According to r2SCAN+rVV10, F-43m AlSb(110) on Fm-3m PbS(100) has a work of separation W_sep of 0.694 J m-2 and a closest atomic contact across the interface of 2.32 Å. According to r2SCAN+rVV10, P21/c Pt5Se4(001) on P213 RuSi(110) (remark: this method failed a lab check: work of separation) has a work of separation W_sep of 2.20 J m-2. At the r2SCAN+rVV10 level, the SnO2 (100) (rutile structure)–In (101) interface (remark: this method failed its lab check) shows a work of separation W_sep of 0.88 J m-2, an adhesion energy W_ad (capped at twice the metal's surface energy) of 0.88 J m-2 and an angle of contact of 45 degrees. At the r2SCAN+rVV10 level, MgO (100)/Mg2Ge (110) shows a work of separation W_sep of 0.505 J m-2, a closest atomic contact across the interface of 2.08 Å and an interface dipole of -1.34 eV. At the r2SCAN+rVV10 level, SiTe2 (0001)/Li2Se (111) (remark: this method failed a lab check: work of separation) shows a work of separation W_sep of 0.268 J m-2. According to r2SCAN+rVV10, C2/m CuAl(001) on P63/mmc CrSb(0001) has a work of separation W_sep of 2.93 J m-2, a closest atomic contact across the interface of 2.52 Å and a contact potential of 1.02 eV. At the r2SCAN+rVV10 level, Nb5Si3 (110)/Ca2Al2O5 (010) (remark: this method failed a lab check: work of separation) shows a work of separation W_sep of 2.18 J m-2. At the r2SCAN+rVV10 level, BaBiO3 (001)/hexagonal MoTe2 (0001) shows a work of separation W_sep of 0.271 J m-2, a closest atomic contact across the interface of 3.49 Å and an interface dipole of -0.584 eV. At the r2SCAN+rVV10 level, LaSn3 (110)/Cr3C2 (100) shows a work of separation W_sep of 2.44 J m-2, a closest atomic contact across the interface of 2.58 Å and a contact potential of 0.134 eV. At the r2SCAN+rVV10 level, TaAs (101)/La2O2Te (103), fit 2 (remark: this method failed a lab check: work of separation) shows a work of separation W_sep of 1.08 J m-2. At the r2SCAN+rVV10 level, TaN (10-10) [P-6m2]/Co2MnGe (100) shows a work of separation W_sep of 3.52 J m-2, a closest atomic contact across the interface of 1.85 Å and a contact potential of 1.23 eV. According to r2SCAN+rVV10, Pnma Bi2S3(100) on P4/n SrBr2(001) has a work of separation W_sep of 0.43 J m-2, a closest atomic contact across the interface of 3.06 Å and an interface dipole of -0.36 eV. At the r2SCAN+rVV10 level, ScSe (100)/Cu (100) shows a work of separation W_sep of 1.44 J m-2, a closest atomic contact across the interface of 2.47 Å and a contact potential of -1.41 eV. According to r2SCAN+rVV10, AlN (11-20)/ScAl3N4 (010) [wurtzite (11-20)] has a work of separation W_sep of 4.63 J m-2, a closest atomic contact across the interface of 1.87 Å and an interface dipole of 0.891 eV. According to r2SCAN+rVV10, TaO2 (110)/SrAu2O4 (112) (remark: this method failed a lab check: work of separation) has a work of separation W_sep of 3.65 J m-2. At the r2SCAN+rVV10 level, AlP (111)A/GaP (111)B, fit 3 shows an ideal work of separation of 3.03 J m-2, a minimum atom–atom separation across the interface of 2.35 Å and an interface dipole of -0.63 eV.